Calculated properties

Rb3PdO2 (Pnnm) by r2SCAN+rVV10 => magnetic moment 0.00 μB/atom
orthorhombic digallium pentatelluride (Ga2Te5) (Cmc21, No. 36) by r2SCAN+rVV10 and r2SCAN => elastic constant (C11) 69.0 GPa, elastic constant (C12) 16.1 GPa, elastic constant (C13) 10.1 GPa, elastic constant (C22) 32.3 GPa, elastic constant (C23) 8.4 GPa, elastic constant (C33) 28.1 GPa
trigonal Fe2Pd7 (P-31m, No. 162) by r2SCAN meta-GGA => magnetic moment 1.00 μB/atom
monoclinic V3O5F3 (Cc, No. 9) by r2SCAN+U => effective density of valence states at 300 K 4.3e+20 per cm³, distance to the next valence band of its spin 0.01 eV, distance to the valence top of the other spin 1.72 eV
orthorhombic GeOSe (I212121, No. 24) by r2SCAN meta-GGA => energy above hull 123 meV/atom, cohesive energy 4.03 eV/atom, density 4.17 g/cm³
monoclinic SrMnTaO5 (C2/c, No. 15) by r2SCAN+U => energy above hull 100 meV/atom, density 6.22 g/cm³, formation energy with spin-orbit coupling -2.885 eV/atom
monoclinic Y2AuSi (P21/m, No. 11) by r2SCAN meta-GGA => permittivity at 633 nm (ε1) 1.8, permittivity at 633 nm (ε2) 16
trigonal Co2AlSi2 (P-3m1, No. 164) by r2SCAN meta-GGA => colour CIELAB (L*) 68, colour CIELAB (a*) 3, colour CIELAB (b*) 2, colour CIELAB (C*) 3
orthorhombic CsPuWO6 (Imma, No. 74) by r2SCAN meta-GGA => nearest neighbours (W–O) 1.91 Å, nearest neighbours (Pu–O) 2.10 Å, nearest neighbours (Cs–O) 3.30 Å
MnSO4 (Cmcm) by HSE06 hybrid DFT => theoretical least direct gap 6.15 eV
CaMgZnIn (F-43m) by r2SCAN meta-GGA (remark: metallic, and in good metals electrons carry most of the heat) => bulk over shear modulus 1.80, longitudinal sound speed 4.16 km/s, transverse sound speed 2.35 km/s, mean sound speed 2.61 km/s, Debye temperature 275 K, minimum lattice thermal conductivity 0.61 W/(m K)
GaAl5 (P-3m1) by r2SCAN meta-GGA => bulk modulus 86 GPa
Sr7Sn3O2 (Cmmm) by r2SCAN meta-GGA => mean Bader charge (Sr) 1.33 e, mean Bader charge (Sn) -2.06 e, mean Bader charge (O) -1.56 e
tetragonal HfTiZrSn (P4mm, No. 99) by HSE06 hybrid DFT => density of states within about 0.2 eV of the Fermi level 0.876 states/eV per atom, mean Fermi velocity 3.371 10⁵ m/s
tetragonal TaW2Nb2 (I4/mmm, No. 139) by DFT (PBEsol) => lowest optical phonon at the zone centre (negative if imaginary) 90.51 cm⁻¹, resistivity from phonons at 300 K (in the basal plane) 7.646 μΩ cm, resistivity from phonons at 300 K (along c) 10.59 μΩ cm, electron-phonon coupling constant λ 0.499, electrons' mean free path at 300 K 8.823 nm
monoclinic PbCd2ZnSe4 (Pm, No. 6), +2.4% (001) biaxial strain, out-of-plane dimension fixed by r2SCAN meta-GGA => lowest optical phonon at the zone centre (negative if imaginary) 25.01 cm⁻¹
orthorhombic strontium lutetium oxide (SrLu2O4) (Pnma, No. 62), negative charge carriers (e⁻) by HSE06 + spin-orbit coupling => highest power factor over relaxation time (300 K) 3.8 ×10¹⁰ W/(m K² s), highest power factor over relaxation time (600 K) 11 ×10¹⁰ W/(m K² s), highest power factor over relaxation time (900 K) 19 ×10¹⁰ W/(m K² s)
Mg2AuAg (Fm-3m) by DFT (PBEsol) => formation energy -0.45 eV/atom
tetragonal CuIn3P2S2 (P-4m2, No. 115), holes by r2SCAN + spin-orbit coupling (remark: The undoped crystal's own electrons and holes change the coefficient by 10 μV/K or more up to 10¹⁸ per cm³ at 300 K, up to 10¹⁹ at 600 K and up to 10²⁰ at 900 K, and the second set's often at heavier doping and lower temperature too. Those values, of which some even have their sign reversed, hang on the gap, and on giving electrons and holes the same relaxation time. r2SCAN usually makes a gap too narrow. HSE06 gives these bands a gap of 1.02 eV) => Seebeck coefficient at 300 K (doping 1e+18 per cm³) 565 μV/K, Seebeck coefficient at 300 K (doping 1e+19 per cm³) 390 μV/K, Seebeck coefficient at 300 K (doping 1e+20 per cm³) 221 μV/K, Seebeck coefficient at 300 K (doping 1e+21 per cm³) 87 μV/K
Fe3GeN (Cmcm) by r2SCAN meta-GGA => log moment slope with log volume 1.37, hydrostatic bulk modulus 103 GPa
tetragonal neodymium oxytelluride (Nd2O2Te) (I4/mmm, No. 139) by r2SCAN meta-GGA => highest polar longitudinal frequency 537 cm-1
CrRh3As4 (Pm) by r2SCAN meta-GGA => formation energy -0.46 eV/atom
mullite-type Bi2Fe2Ga2O9(100), top layer Bi, then GaO by r2SCAN+U => outer atoms move out from slab middle (Bi) -0.10 Å
tetragonal La2Cu2AsO2Te (P4mm, No. 99) by r2SCAN meta-GGA => mean Bader charge (La) 2.01 e, mean Bader charge (Cu) 0.21 e, mean Bader charge (As) -0.89 e, mean Bader charge (O) -1.35 e, mean Bader charge (Te) -0.85 e